With DFT (LDA), we obtain for tetragonal La2OS2 (P4/nmm) a volume of the unit cell of 230.0 Å³, a number of atoms in the cell of 10 and a volume per atom of 23.00 Å³. Calculations on trigonal NbMoS3Se (P3m1) with optB88-vdW yield a cell volume V of 119.9 Å³ and a number of formula units Z of 1. Calculations on monoclinic Mg2SiGeO6 (C2/m) with vdW-DF2 yield a volume of the conventional unit cell of 185.9 Å³ and a number of formula units Z of 2. Calculations on orthorhombic Li4FeN2 (Immm) with DFT-r2SCAN (remark: doubtful: this method may have relaxed the cell to another structure than the given one) yield a unit cell volume of 173.4 Å³ and a number of atoms in the cell of 14. With DFT-r2SCAN, we obtain for rhombohedral K2YbBe2F8 (R-3m) a cell volume V (hexagonal axes, 39 atoms) of 496.5 Å³. With PET-MAD-S 1.6 (machine-learned potential), we obtain for trigonal ZrTaGaC (P-3m1) a volume of the unit cell (8 atoms) of 124.3 Å³ and a volume per atom of 15.54 Å³. Calculations on Ba8RhCuAu2 (P2/m) with DFT-r2SCAN yield a conventional cell volume (Z = 1) of 559.1 Å³. With DFT-r2SCAN, we obtain for NaSe3 (Imm2) a cell volume of 213.7 Å³ and a number of atoms in the cell of 8. Calculations on cotunnite-type CaH2 (Pnma) with DFT-PBE yield a unit cell volume (Z = 4) of 142.2 Å³. With DFT-r2SCAN, we obtain for V3BC2 (Cmcm) a volume of the conventional unit cell of 216.5 Å³ and a number of atoms in the cell of 24. With DFT-PBE, we obtain for monoclinic KCrP2O7 (C2) a volume of the conventional unit cell (22 atoms) of 346.2 Å³ and a volume per atom of 15.74 Å³. With r2SCAN+rVV10, we obtain for monoclinic Li2CeNdSe4 (P2/m) a conventional cell volume of 198.0 Å³ and a number of atoms in the cell of 8. With PET-MAD-S 1.6 (machine-learned potential), we obtain for orthorhombic InGaAsSb (Pmm2) a unit cell volume (4 atoms) of 114.4 Å³. With DFT-PBEsol, we obtain for orthorhombic CoPt2Cu4 (Immm) a unit cell volume of 174.1 Å³ and a number of formula units Z of 2. With rev-vdW-DF2, we obtain for SrN (C2/m) a volume of the unit cell (Z = 8) of 336.6 Å³ and a volume per atom of 21.04 Å³. Calculations on Cu5Si (P-62m) with DFT-PBEsol yield a unit cell volume of 68.48 Å³, a number of formula units Z of 1 and a volume per atom of 11.41 Å³. With DFT-r2SCAN, we obtain for hexagonal YFe4B (P6/mmm) a cell volume V (12 atoms) of 157.4 Å³. Calculations on tetragonal Be2TeSe (P-4m2) with DFT-r2SCAN yield a unit-cell volume (4 atoms) of 79.48 Å³ and a volume per atom of 19.87 Å³. With DFT (LDA), we obtain for hexagonal BP (P63/mmc) a unit cell volume of 61.71 Å³ and a number of formula units Z of 2. With r2SCAN+D4, we obtain for cubic LaTi2Al20 (Fd-3m) a volume of the unit cell (Z = 8) of 3113 Å³ and a volume per atom of 16.92 Å³. Calculations on AsOF (P21) with SevenNet-l3i5+D3(BJ) (machine-learned potential) yield a conventional cell volume (6 atoms) of 101.2 Å³. Calculations on orthorhombic Y2Co3RuP4 (C222) with DFT-HSE06 yield a volume of the unit cell of 282.2 Å³ and a number of formula units Z of 2. With DFT-r2SCAN, we obtain for RbReO4 (I41/a) a volume of the conventional unit cell of 450.2 Å³, a number of formula units Z of 4 and a volume per atom of 18.76 Å³. With DFT-r2SCAN, we obtain for trigonal ErYO2(CN2) (P3m1) a cell volume of 95.62 Å³, a number of atoms in the cell of 7 and a volume per atom of 13.66 Å³. With SevenNet-l3i5 (machine-learned potential), we obtain for Cu2InScO4 (P-3m1) a unit cell volume of 108.9 Å³ and a number of formula units Z of 1. With DFT-PBEsol, we obtain for cubic Sn4Se3S (Pm-3m) a unit cell volume (8 atoms) of 205.2 Å³. With DFT-r2SCAN, we obtain for Sc2ZrCo2 (C2/c) a unit-cell volume of 356.0 Å³ and a number of formula units Z of 4. With PET-OMAD-S (machine-learned potential), we obtain for monoclinic InGa2AlP4 (Cm) a volume of the conventional unit cell of 343.0 Å³, a number of formula units Z of 2 and a volume per atom of 21.43 Å³. With PET-OMAD-S (machine-learned potential), we obtain for trigonal Ga3P2As (P3m1) a volume of the conventional unit cell of 125.6 Å³ and a number of formula units Z of 1. With r2SCAN+U, we obtain for tetragonal Li2ZnTiO4 (I-42m) a cell volume V of 176.6 Å³, a number of atoms in the cell of 16 and a volume per atom of 11.04 Å³. With r2SCAN+U, we obtain for monoclinic Ag5Cu3(PO4)4 (C2/c) a volume of the unit cell of 1375 Å³ and a number of formula units Z of 4. Calculations on tetragonal TaRhIr2 (P4/mmm) with r2SCAN+rVV10+SOC yield a cell volume V of 58.21 Å³ and a number of atoms in the cell of 4.